First-principles data

Ca4CTeI2 (C2/m) / MACE-MPA-0 (machine-learned potential) / unit-cell volume (Z = 2) 480.5 Å³ / volume per atom 30.03 Å³
BaAuGaSn2 (I4mm) / DFT (PBEsol) / unit-cell volume 255.0 Å³ / number of formula units Z 2 / volume per atom 25.50 Å³
InGaN2 (Cm) / PET-OMat-S (machine-learned potential) / unit-cell volume 330.3 Å³ / number of formula units Z 6
titanium(IV) bromide (C2/c) / PBE+D3(BJ) / unit-cell volume (Z = 4) 581.0 Å³ / volume per atom 29.05 Å³
lithium aluminium sulfate (C2/m) / r2SCAN meta-GGA / unit-cell volume 258.5 Å³ / number of atoms in the cell 24
Ti4H7F (P-43m) / DFT (PBEsol) / unit-cell volume 90.81 Å³ / number of atoms in the cell 12
LiBiTe2 (R-3m) / r2SCAN+rVV10 / unit-cell volume (hexagonal axes) 351.5 Å³ / number of atoms in the cell 12 / volume per atom 29.29 Å³
K2Ni2CoF9 (P4/nmm) / r2SCAN+U / unit-cell volume (28 atoms) 370.4 Å³
ZrCo2H4 (Fd-3m) / r2SCAN meta-GGA / unit-cell volume 425.0 Å³ / number of atoms in the cell 56
VMnIrNi (Pmmm) / r2SCAN meta-GGA (remark: doubtful) / unit-cell volume (4 atoms) 51.09 Å³ / volume per atom 12.77 Å³
Sr2Y (R-3m) / PET-MAD-S 1.6 (machine-learned potential) / unit-cell volume (hexagonal axes) 397.8 Å³ / number of atoms in the cell 9 / volume per atom 44.20 Å³
YB (P21/m) / r2SCAN meta-GGA / unit-cell volume (Z = 2) 73.91 Å³ / volume per atom 18.48 Å³
MgTaCo2 (Fm-3m) / DFT-LDA (remark: doubtful) / unit-cell volume (Z = 4) 204.7 Å³
TaNbAs2 (Pc) / PET-OMAD-S (machine-learned potential) / unit-cell volume (8 atoms) 137.2 Å³ / volume per atom 17.15 Å³
YScIn2N4 (P2/m) / DFT-LDA / unit-cell volume (8 atoms) 99.46 Å³ / volume per atom 12.43 Å³
KPu2F8 (C2/m) / r2SCAN+U / unit-cell volume 332.6 Å³ / number of atoms in the cell 22
Ba2SrHf2O7 (I4/mmm) / r2SCAN meta-GGA / unit-cell volume 372.7 Å³ / number of formula units Z 2 / volume per atom 15.53 Å³
LiNaAl2Se4 (I-42m) / HSE06 hybrid DFT / unit-cell volume 396.7 Å³ / number of atoms in the cell 16
GST-124 (R3m) / rev-vdW-DF2 / unit-cell volume (hexagonal axes) 655.1 Å³ / number of atoms in the cell 21
Co6ZnGaSn4 (P6/mmm) / r2SCAN meta-GGA (remark: doubtful) / unit-cell volume (12 atoms) 197.2 Å³
Be5Zn (P6/mmm) / DFT (PBE) / unit-cell volume 56.24 Å³ / number of atoms in the cell 6
SrSnNb2O8 (C2/m) / HSE06 hybrid DFT / unit-cell volume (Z = 2) 398.9 Å³
GaBAs2 (I-42d) / r2SCANh / unit-cell volume (Z = 4) 281.8 Å³
Rb2PdS3 (C2/c) / optB86b-vdW / unit-cell volume 659.8 Å³ / number of formula units Z 4